Simulation summary

Compound & Space group & Functional & Result \\
\hline
Rb6NbP4 & P63mc & r2SCAN+rVV10 & principal component of the electric field gradient at the niobium site 0.70 ×10²¹ V/m²; quadrupole asymmetry parameter for niobium 0.00; unsigned quadrupole coupling constant (QCC) of Nb 5.42 MHz; highest ν_NQR(Nb) 0.904 MHz \\
Ba5Zn5In & P-6m2 & DFT-r2SCAN & principal component of the electric field gradient at the indium site -2.64 ×10²¹ V/m²; quadrupole asymmetry parameter for indium 0.00; unsigned quadrupole coupling constant (QCC) of In 49.4 MHz; highest ν_NQR(In) 8.23 MHz \\